Computed values

At the r²SCAN level, Y₅Nb₂O₁₂ [C2/m] shows a ρ_calc of 5.35 g cm⁻³, an energy above the convex hull of competing phases of 17 meV/atom and a crystal binding energy relative to isolated atoms of 7.14 eV per atom.